{"formula": "Tb2Ti2O5S2", "sg": "I4/mmm", "xc": "HSE06", "remark": "4f levels left out", "calculated band gap [eV]": 1.89}
{"formula": "Rb2HfI5Br", "sg": "I4mm", "xc": "r2SCAN+rVV10", "field gradient Vzz (Rb) [×10²¹ V/m²]": 0.51, "field gradient's asymmetry (Rb)": 0.13, "quadrupole coupling size (Rb) [MHz]": 1.66, "highest NQR line (Rb) [MHz]": 0.832, "field gradient Vzz (Hf) [×10²¹ V/m²]": -7.68, "field gradient's asymmetry (Hf)": 0.00}
{"formula": "AcCdSbO", "sg": "P4/nmm", "xc": "r2SCAN", "calculated least direct gap [eV]": 0.94, "calculated band gap with spin-orbit coupling [eV]": 0.70}
{"formula": "PrAsS", "sg": "Pnma", "xc": "r2SCAN with spin–orbit coupling", "remark": "The undoped crystal's own electrons and holes change the coefficient by 10 μV/K or more up to 10¹⁸ per cm³ at 300 K, up to 10¹⁹ at 600 K and up to 10²⁰ at 900 K, and the second set's often at heavier doping and lower temperature too. Those values, of which some even have their sign reversed, hang on the gap, and on giving electrons and holes the same relaxation time. r2SCAN usually makes a gap too narrow. In the DFT code and without spin-orbit coupling, HSE06 gives these bands a gap of 0.05 eV", "undoped conductivity over relaxation time (a, 300 K) [×10¹⁸ per Ω m s]": 0.026, "undoped conductivity over relaxation time (a, 600 K) [×10¹⁸ per Ω m s]": 0.18, "undoped conductivity over relaxation time (a, 900 K) [×10¹⁸ per Ω m s]": 0.46, "undoped conductivity over relaxation time (b, 300 K) [×10¹⁸ per Ω m s]": 2.5, "undoped conductivity over relaxation time (b, 600 K) [×10¹⁸ per Ω m s]": 13, "undoped conductivity over relaxation time (b, 900 K) [×10¹⁸ per Ω m s]": 25}
{"formula": "RbHoP2O7", "sg": "P21/c", "xc": "r2SCAN+rVV10", "volume [Å³/atom]": 15.6}
{"formula": "CrCo4", "sg": "I4/m", "xc": "LDA", "remark": "doubtful", "density of states within about 0.4 eV of the Fermi level [states/eV per atom]": 1.553, "spin polarisation near the Fermi level [%]": -25.53, "largest spin moment on one atom [μB]": 1.110}
{"formula": "Ba3GaN3", "sg": "Pnma", "case": "temperature: 900, bands: hse06, carriers: electrons, doping: 19", "xc": "strained cells' levels (r2SCAN, without spin-orbit coupling)", "electrons' deformation potential [eV]": 2.4}
{"formula": "Mg3Zn2Se5", "sg": "I-4m2", "xc": "M05-2X", "calculated band gap [eV]": 5.23}
{"formula": "AuAlCr4S8", "sg": "F-43m", "xc": "r2SCAN", "rms displacement along one axis at 298 K (Au) [Å]": 0.115, "rms displacement along one axis at 298 K (Al) [Å]": 0.080, "rms displacement along one axis at 298 K (Cr) [Å]": 0.077, "rms displacement along one axis at 298 K (S) [Å]": 0.080}
{"formula": "IrPd2In4", "sg": "I4/mmm", "xc": "r2SCAN", "mean interband ε2 from 800 to 2500 nm": 14}
{"formula": "PrRe4Si2", "sg": "Cmmm", "xc": "r2SCAN", "remark": "4f levels left out", "calculated band gap [eV]": 0.00}
{"formula": "BeCd3SeTe3", "sg": "Cm", "xc": "vdW-DF3-opt1", "energy of formation [eV/atom]": -0.37}
{"formula": "ZnGeIn2O5", "sg": "P3m1", "xc": "LDA", "calculated smallest direct gap [eV]": 1.040}
{"formula": "Rb2ZrF6", "sg": "P-3m1", "case": "(0001) surface, ending in Rb over 3 F, from the bulk band edges", "xc": "HSE06", "surface ionization energy [eV]": 9.64}
{"formula": "amorphous Zr58Si42 oxide", "xc": "r2SCAN", "remark": "a learned potential made the glass", "static dielectric constant": 13.155}
{"formula": "lizardite-1T (Mg3Si2O5(OH)4)", "xc": "r2SCAN+rVV10", "gap slope with pressure [meV/GPa]": 20.5, "calculated gap slope with log volume [eV]": -1.37, "calculated least direct gap slope with log volume [eV]": -1.39, "hydrostatic bulk modulus [GPa]": 66.9}